Computed values

- monoclinic Au2InAl (P2_1/m, No. 11): r²SCAN bulk modulus 97 GPa
- trigonal Ba3HfZr2O9 (P-3m1, No. 164): MACE-MPA-0 (machine-learned potential) bulk modulus 153 GPa
- cubic Ca6ZrO8 (Fm-3m, No. 225): r²SCAN bulk modulus 108 GPa
- orthorhombic Ca2Ru5B4 (Fmmm, No. 69): r²SCAN bulk modulus 169 GPa